| compound | space group | system | method | remark | result | experiment |
|---|---|---|---|---|---|---|
| Ba2PbSrO4 | Cmmm | - | HSE06 | - | calculated density 6.806 g/cm³; mean nearest-neighbour distance 2.657 Å; lattice parameter a 7.606 Å; length of lattice vector b 10.69 Å; c 3.800 Å; mean Ba–neighbor distance (6 nearest neighbors) 2.684 Å | - |
| In5AlSb6 | Pm | - | HSE06 | - | calculated density 5.420 g/cm³; mean nearest-neighbour distance 2.776 Å; lattice parameter a 7.936 Å; length of lattice vector b 4.581 Å; c 11.22 Å; β (conventional cell) 89.97 degrees | - |
| ordered PbS0.25Se0.5Te0.25 | Imma | Imma-ordered, unlike-pair fraction 46% | HSE06 | - | calculated density 7.931 g/cm³; mean nearest-neighbour distance 3.075 Å; lattice parameter a 8.787 Å; length of lattice vector b 8.789 Å; c 12.43 Å | - |
| SrCu2Al | P6_3/mmc | - | r²SCAN | - | calculated density 4.75 g/cm³; cohesive energy per atom 3.55 eV atom⁻¹; total DOS at the Fermi energy 0.419 per eV per atom | - |
| ZrReB3 | Cmcm | - | r²SCAN | - | calculated density 10.15 g/cm³; formation energy ΔE_cp relative to the most competing phases 111 meV per atom; cohesive energy per atom 7.03 eV atom⁻¹; total DOS at the Fermi energy 0.34 per eV per atom | - |
| Sc2Zr3N4 | Immm | - | r²SCAN | - | calculated density 5.89 g/cm³; formation energy ΔE_cp relative to the most competing phases 48 meV per atom; cohesive energy per atom 6.76 eV atom⁻¹; total DOS at the Fermi energy 0.25 per eV per atom | - |
| Li2Ni5Si | Pbam | - | r²SCAN | - | calculated density 6.71 g/cm³; formation energy ΔE_cp relative to the most competing phases 52 meV per atom; cohesive energy per atom 4.07 eV atom⁻¹; total DOS at the Fermi energy 0.62 per eV per atom | - |
| CuBe2CoO4 | I-4 | - | r²SCAN+U | - | calculated density 4.80 g/cm³; formation energy ΔE_cp relative to the most competing phases 111 meV per atom | - |
| TaWB2 | P2_1/m | - | r²SCAN | - | calculated density 14.91 g/cm³; formation energy ΔE_cp relative to the most competing phases -3 meV per atom; cohesive energy per atom 7.72 eV atom⁻¹; total DOS at the Fermi energy 0.32 per eV per atom | - |
| Lu2V3Ge4 | Pnma | - | r²SCAN | - | calculated density 8.65 g/cm³; formation energy ΔE_cp relative to the most competing phases -42 meV per atom; cohesive energy per atom 4.91 eV atom⁻¹; total DOS at the Fermi energy 0.33 per eV per atom | - |
| ZnBe2Te3 | P3m1 | - | r²SCAN+rVV10 | - | calculated density 5.31 g/cm³; formation energy ΔE_cp relative to the most competing phases 25 meV per atom; cohesive energy per atom 3.29 eV atom⁻¹ | - |
| InPbCrF6 | P3 | - | rVV10 | - | calculated density 5.944 g/cm³; mean nearest-neighbour distance 2.082 Å; lattice parameter a 5.809 Å | - |
| Cd(SH)Br | Pmn21 | - | r²SCAN+rVV10 | - | calculated density 4.49 g/cm³; formation energy ΔE_cp relative to the most competing phases -15 meV per atom; cohesive energy per atom 2.73 eV atom⁻¹ | - |
| Nd5Ge3C | P63/mcm | - | r²SCAN | - | calculated density 6.88 g/cm³ | - |
| glassy Si0.93La0.07OxNy (N/(N+O) = 0.15) | - | - | a learned potential | - | mass density (ρ) 2.671 g/cm³; atomic density 70.497 atoms/nm³; mean coordination of the cations 4.161 | - |
| CoAl2Si | Cmc2_1 | - | r²SCAN | - | calculated density 4.36 g/cm³; cohesive energy per atom 4.45 eV atom⁻¹; total DOS at the Fermi energy 0.305 per eV per atom | - |
| glassy Sn0.63Zn0.26In0.11O1.685 | - | - | r²SCAN+rVV10 | a learned potential made the glass | mass density (ρ) 6.47 g/cm³ | - |
| BaPbMnS4 | Fdd2 | - | r²SCAN+rVV10 | - | calculated density 4.55 g/cm³; formation energy ΔE_cp relative to the most competing phases 161 meV per atom; cohesive energy per atom 4.13 eV atom⁻¹ | - |
| C4H4N8 | P21/c | - | r²SCAN | - | calculated density 1.62 g/cm³; formation energy ΔE_cp relative to the most competing phases 457 meV per atom; cohesive energy per atom 4.55 eV atom⁻¹ | - |
| RbNa2BiTe3 | P213 | - | r²SCAN+rVV10 | - | calculated density 4.89 g/cm³; formation energy ΔE_cp relative to the most competing phases 46 meV per atom; cohesive energy per atom 2.72 eV atom⁻¹ | - |
| glassy In0.73Si0.14W0.13O1.765 | - | - | r²SCAN+rVV10 | a learned potential made the glass | mass density (ρ) 6.38 g/cm³ | - |
| 2H-PbI2 | - | - | r²SCAN+rVV10 | - | calculated density 6.03 g/cm³; formation energy ΔE_cp relative to the most competing phases -732 meV per atom; cohesive energy per atom 2.74 eV atom⁻¹ | density 6.16 g/cm³ (specific gravity), cohesive energy 2.02 eV per atom (heats of formation) |
| monoclinic SmNbO4 | - | - | HSE06 | - | calculated density 6.60 g/cm³; formation energy ΔE_cp relative to the most competing phases -113 meV per atom | - |
| Ba4Sn5Ge2 | P2/m | - | r²SCAN | - | calculated density 5.71 g/cm³ | - |
| TcMn2B | Pnma | - | r²SCAN | - | calculated density 8.18 g/cm³; formation energy ΔE_cp relative to the most competing phases 13 meV per atom; cohesive energy per atom 5.00 eV atom⁻¹; total DOS at the Fermi energy 0.29 per eV per atom | - |
| BePd2S3 | P-4m2 | - | r²SCAN | - | calculated density 5.07 g/cm³; formation energy ΔE_cp relative to the most competing phases 13 meV per atom; cohesive energy per atom 4.17 eV atom⁻¹ | - |
| Zr4CN3 | R-3m | - | r²SCAN+rVV10 | - | calculated density 7.09 g/cm³; formation energy ΔE_cp relative to the most competing phases 14 meV per atom; cohesive energy per atom 7.55 eV atom⁻¹; total DOS at the Fermi energy 0.29 per eV per atom | - |
| AgF2H | P6_3/mmc | - | r²SCAN | - | calculated density 4.363 g/cm³; mean nearest-neighbour distance 1.466 Å; avg. NN distance at the Ag site (6 neighbors) 2.460 Å | - |
| amorphous Si54B23Ca18Al5 oxide | - | - | r²SCAN+rVV10 | a learned potential made the glass | mass density (ρ) 2.39 g/cm³ | - |
| Ti4Al3 | P6/mmm | - | r²SCAN | - | calculated density 4.00 g/cm³; formation energy ΔE_cp relative to the most competing phases 5 meV per atom; cohesive energy per atom 4.61 eV atom⁻¹; total DOS at the Fermi energy 0.51 per eV per atom | - |
| ZnIn2P2Te | Pmn2_1 | - | r²SCAN+rVV10 | - | calculated density 5.10 g/cm³; formation energy ΔE_cp relative to the most competing phases 3 meV per atom; cohesive energy per atom 3.17 eV atom⁻¹ | - |
| glassy Se94Si6 | - | - | r²SCAN+rVV10 | a learned potential made the glass | mass density (ρ) 4.059 g/cm³; modulus of elasticity 12.248 GPa; mean number of nearest neighbours 2.113; mean bond distance 2.343 Å; formation energy 0.006 eV atom⁻¹ | - |